With DFT-LDA, we obtain for trigonal TiPtSSe3 in No. 156 an electronic DOS in a window of about ±0.2 eV centered on the Fermi energy of 0.251 states/eV per atom.